Simulation summary

GW (G₀W₀@HSE06) run on MgCu2SiSe2Te2 in Fmm2, #42 finished: calculated smallest direct gap = 1.599 eV
PBEsol run on Ti2WNbC4 in R3m, #160 finished: lowest optical phonon frequency at Γ (imaginary shown as negative) = 104.2 1/cm
HSE06 run on PdPt5Ag2 in Immm finished: calculated energy gap = 0.00 eV
r2SCAN run on Al2Sr3Ge2 in Immm, #71 finished: real part of the dielectric function at 633 nm = 11, imaginary part of the dielectric constant at a wavelength of 633 nm = 14